At the r²SCAN level, Ta₂Sn in I4/mmm, tetragonal shows a min. optical phonon freq. at Γ (imag. as negative) of 153.6 1/cm, a linear CTE α_avg (300 K) of 6.958 ppm/K, a CTE perpendicular to c at 300 K of 5.349 ppm/K, a linear thermal expansion coefficient parallel to the c axis at 300 K of 10.18 ppm/K, a mode-averaged Grüneisen parameter at T = 300 K of 1.742 and an isobaric heat capacity C_p at T = 300 K of 73.65 J/(mol K).
According to GGA-PBEsol, naquite (FeSi) has a min. optical phonon freq. at Γ (imag. as negative) of 212.1 1/cm, a linear CTE α_avg (300 K) of 6.990 ppm/K, a mode-averaged Grüneisen parameter at T = 300 K of 1.579, an isobaric heat capacity C_p at T = 300 K of 41.58 J/(mol K) and an entropy at 298.15 K of 37.08 J/(mol K). Measurements on it find a linear thermal expansion coefficient of 13 10⁻⁶/K (298 K), a heat capacity of 49.8 J/(mol K) (298 K) and a standard entropy of 11 cal/(mol K) (298 K).
At the GGA-PBEsol level, ordered CuIn₀.₅Ga₀.₅Se₂ in I4̄, tetragonal shows a min. optical phonon freq. at Γ (imag. as negative) of 56.90 1/cm, a linear CTE α_avg (300 K) of 7.533 ppm/K, a mode-averaged Grüneisen parameter at T = 300 K of 0.868, an isobaric heat capacity C_p at T = 300 K of 95.56 J/(mol K) and an entropy at 298.15 K of 151.08 J/(mol K).
According to GGA-PBEsol, GaAl₅N₅P in R3, rhombohedral has a min. optical phonon freq. at Γ (imag. as negative) of 165.4 1/cm, a ⟨ε_∞⟩ of 5.805, a linear CTE α_avg (300 K) of 3.564 ppm/K, a mode-averaged Grüneisen parameter at T = 300 K of 0.746, an isobaric heat capacity C_p at T = 300 K of 205.6 J/(mol K) and an entropy at 298.15 K of 163.1 J/(mol K).
At the PET-OMAD-S (machine-learned potential) level, Ga5P2As2Sb in Imm2 shows a min. optical phonon freq. at Γ (imag. as negative) of 51.25 1/cm, a linear CTE α_avg (300 K) of 4.529 ppm/K, a mode-averaged Grüneisen parameter at T = 300 K of 0.530, an isobaric heat capacity C_p at T = 300 K of 229.9 J/(mol K) and an entropy at 298.15 K of 328.5 J/(mol K).
At the PET-OMAD-S (machine-learned potential) level, Ta₂Si in I4/mcm, tetragonal shows a min. optical phonon freq. at Γ (imag. as negative) of 98.05 1/cm, a linear CTE α_avg (300 K) of 7.892 ppm/K, a mode-averaged Grüneisen parameter at T = 300 K of 1.906, an isobaric heat capacity C_p at T = 300 K of 68.85 J/(mol K) and an entropy at 298.15 K of 94.47 J/(mol K). When Ta2Si (I4/mcm) is measured, the standard entropy is 105.5 J/(mol K) (298 K).
At the r²SCAN level, ordered In₀.₂₅Ga₀.₂₅Al₀.₅P in P4̄m2, tetragonal shows a min. optical phonon freq. at Γ (imag. as negative) of 75.80 1/cm, a linear CTE α_avg (300 K) of 4.137 ppm/K, a mode-averaged Grüneisen parameter at T = 300 K of 0.642, an isobaric heat capacity C_p at T = 300 K of 42.76 J/(mol K) and an entropy at 298.15 K of 48.70 J/(mol K).
According to GGA-PBEsol, Sc₆Ga₂O in Fm3̄m, cubic has a min. optical phonon freq. at Γ (imag. as negative) of 80.58 1/cm, a linear CTE α_avg (300 K) of 11.66 ppm/K, a mode-averaged Grüneisen parameter at T = 300 K of 1.411, an isobaric heat capacity C_p at T = 300 K of 214.56 J/(mol K) and an entropy at 298.15 K of 275.67 J/(mol K).
According to r²SCAN, CaMg₂SbAs in P3m1, trigonal has a min. optical phonon freq. at Γ (imag. as negative) of 95.87 1/cm, a linear CTE α_avg (300 K) of 13.65 ppm/K, a CTE perpendicular to c at 300 K of 12.25 ppm/K, a linear thermal expansion coefficient parallel to the c axis at 300 K of 16.46 ppm/K, a mode-averaged Grüneisen parameter at T = 300 K of 1.320 and an isobaric heat capacity C_p at T = 300 K of 118.85 J/(mol K).
According to GGA-PBEsol, CaAu₂In in Fm3̄m, cubic has a min. optical phonon freq. at Γ (imag. as negative) of 57.05 1/cm, a linear CTE α_avg (300 K) of 24.60 ppm/K, a mode-averaged Grüneisen parameter at T = 300 K of 2.878, an isobaric heat capacity C_p at T = 300 K of 104.60 J/(mol K) and an entropy at 298.15 K of 203.64 J/(mol K).
At the GGA-PBEsol level, SrAuO₂ in C2/m, monoclinic shows a min. optical phonon freq. at Γ (imag. as negative) of 60.57 1/cm, a ⟨ε_∞⟩ of 6.520, a linear CTE α_avg (300 K) of 9.589 ppm/K, a mode-averaged Grüneisen parameter at T = 300 K of 1.157, an isobaric heat capacity C_p at T = 300 K of 85.56 J/(mol K) and an entropy at 298.15 K of 113.08 J/(mol K).
At the GGA-PBEsol level, SrS₂ in I4/mcm, tetragonal shows a min. optical phonon freq. at Γ (imag. as negative) of 49.94 1/cm, a linear CTE α_avg (300 K) of 14.19 ppm/K, a CTE perpendicular to c at 300 K of 10.61 ppm/K, a linear thermal expansion coefficient parallel to the c axis at 300 K of 21.34 ppm/K, a mode-averaged Grüneisen parameter at T = 300 K of 1.395 and an isobaric heat capacity C_p at T = 300 K of 70.23 J/(mol K).